Calculated properties

formula, symmetry, method, result
tetragonal ordered W0.5Mo0.5Ru, "I4/mmm, #139", PET-OMAD-S (machine-learned potential), B0 302 GPa
ScTa2O6, P321, r2SCAN, orbital-resolved DOS at EF for Sc 3d (eV⁻¹ per Sc atom) 0.39; orbital-resolved DOS at EF for Ta 5d (eV⁻¹ per Ta atom) 1.09; orbital-resolved DOS at EF for O 2p (eV⁻¹ per O atom) 0.055
CdSnGeAsP, I41md, r2SCAN+rVV10, volume 26 Å^3/atom
cubic ZrCo4Pd, "F-43m, #216", r2SCAN, volume magnetization μ0M 0.93 T; spin polarisation P(EF) -66 %